Calculated properties

Formula	Symmetry	Case	Theory	Remark	Result
tetragonal Zr₄NiGa	P4/mcc, tetragonal	-	MS-B86bl	-	density of states N(E) averaged over approximately EF ± 0.4 eV 1.230 states/eV per atom
cubic Ag	Fm-3m, cubic	-	HSE06 hybrid DFT	doubtful	density of states N(E) averaged over approximately EF ± 0.4 eV 0.272 states/eV per atom
rutile VO₂	-	↑↓↑↓ spin order	BEEF-vdW	-	density of states N(E) averaged over approximately EF ± 0.4 eV 0.844 states/eV per atom
Hf2Pt9Zn	P4/mmm	Cu substituting for Pt (site 2 of 4), 1 in 18	DFT (PBEsol)	-	density of states N(E) averaged over approximately EF ± 0.4 eV 0.420 states/eV per atom
orthorhombic HfZrTi₆Ge₄	Amm2, orthorhombic	-	HISS	-	density of states N(E) averaged over approximately EF ± 0.4 eV 0.745 states/eV per atom
monoclinic TiMo₂Al₈	Cm, monoclinic	Cr_Mo (next to 12 Al), substitution level 1/10	r2SCAN+rVV10	-	density of states N(E) averaged over approximately EF ± 0.4 eV 0.421 states/eV per atom
Sc2SbTe	R-3m	-	OFR2	-	density of states N(E) averaged over approximately EF ± 0.4 eV 0.556 states/eV per atom
tetragonal Os₂Ni₉As	P4/mmm, tetragonal	-	r2SCAN meta-GGA	-	density of states N(E) averaged over approximately EF ± 0.4 eV 1.443 states/eV per atom
monoclinic Nb₂MoWSe₈	Pm, monoclinic	-	MS2	-	density of states N(E) averaged over approximately EF ± 0.4 eV 0.402 states/eV per atom
monoclinic SrCaY₂O₈	Cm, monoclinic	-	r2SCAN meta-GGA	-	density of states N(E) averaged over approximately EF ± 0.4 eV 0.959 states/eV per atom
tetragonal CaCo₂SiGe	I4mm, tetragonal	In_Ge, 20% In-doped	v2-sregTM	-	density of states N(E) averaged over approximately EF ± 0.4 eV 0.490 states/eV per atom
tetragonal HfAg₅	P4/mmm, tetragonal	-	rev-vdW-DF2	-	density of states N(E) averaged over approximately EF ± 0.4 eV 0.512 states/eV per atom
hexagonal Mg₁₄YMn	P-6m2, hexagonal	neutral Mn_Mg (next to 12 Mg), 32 atoms/cell	r2SCAN meta-GGA	-	density of states N(E) averaged over approximately EF ± 0.4 eV 0.503 states/eV per atom; spin polarisation near the Fermi level -12.92 %; total magnetization of the cell 13.28 μ_B; highest spin moment of any atom 4.202 μ_B
tetragonal Ti₂Rh₂Co₂ZnAl	P-4m2, tetragonal	P-4m2 ordering, 67% unlike pairs	DFT (PBEsol)	-	density of states N(E) averaged over approximately EF ± 0.4 eV 0.657 states/eV per atom; ΔE relative to the P-4m2 ordered structure (100% unlike pairs) 51.79 meV atom⁻¹
monoclinic ordered Sn₀.₂₅Ge₀.₇₅	Cm, monoclinic	-	DFT (PBEsol)	-	density of states N(E) averaged over approximately EF ± 0.4 eV 0.068 states/eV per atom; frequency of the highest optical mode at Γ in the computed cell 269.3 cm-1
tetragonal MgCeSn₂	I-42m, tetragonal	-	HSE06 hybrid DFT	-	density of states N(E) averaged over approximately EF ± 0.4 eV 0.212 states/eV per atom; spin polarisation near the Fermi level 5.97 %; highest spin moment of any atom 0.989 μ_B
orthorhombic Zr₆Ag₃Al₂In	Cmmm, orthorhombic	-	WC	-	density of states N(E) averaged over approximately EF ± 0.4 eV 0.772 states/eV per atom
orthorhombic LaTi₂Rh₂	Fmmm, orthorhombic	-	optB88-vdW	-	density of states N(E) averaged over approximately EF ± 0.4 eV 0.921 states/eV per atom
Nb4AlC3	P63/mmc	Co substituting for Al, 16.7% Co	HSE12	-	density of states N(E) averaged over approximately EF ± 0.4 eV 0.208 states/eV per atom; spin polarisation near the Fermi level -8.17 %; total magnetization of the cell 2.897 μ_B; highest spin moment of any atom 2.639 μ_B
La4Sb3O4	C2	neutral La vacancy (site 2 of 3), 33-atom cell	HISS	-	density of states N(E) averaged over approximately EF ± 0.4 eV 0.219 states/eV per atom
TiTa2Mo5	I4/mmm	neutral Ta vacancy, 32-atom cell	r2SCAN meta-GGA	-	density of states N(E) averaged over approximately EF ± 0.4 eV 0.817 states/eV per atom
tetragonal Mg₂PdNi	P4/mmm, tetragonal	Cd_Mg, substitution level 1/16	DFT (PBEsol)	-	density of states N(E) averaged over approximately EF ± 0.4 eV 0.358 states/eV per atom
cubic V₃Ni	Pm-3n, cubic	Ti_V, substitution level 1/24	HISS	-	density of states N(E) averaged over approximately EF ± 0.4 eV 0.718 states/eV per atom
rhombohedral ordered Hf₀.₂Ti₀.₈C	R-3m, rhombohedral	-	DFT (PBEsol)	-	density of states N(E) averaged over approximately EF ± 0.4 eV 0.163 states/eV per atom